DFT results

At the r2SCAN meta-GGA level, In<sub>3</sub>Zr<sub>4</sub>Hf<sub>4</sub> (space group Immm) shows a density of states at the Fermi energy including spin-orbit interaction of 0.65 per eV per atom.

According to r2SCAN meta-GGA, Ir<sub>2</sub>MgSi<sub>2</sub> (space group I4/mmm) has a density of states at the Fermi energy including spin-orbit interaction of 0.27 per eV per atom and a cohesive energy per atom with spin-orbit coupling (SOC) of 5.43 eV per atom.

At the r2SCAN meta-GGA level, PuYbSi<sub>2</sub>O<sub>7</sub> (space group C2) shows a density of states at the Fermi energy including spin-orbit interaction of 0.92 per eV per atom.

According to r2SCAN+rVV10, ZrTeS (space group C2/m) has a density of states at the Fermi energy including spin-orbit interaction of 0.06 per eV per atom.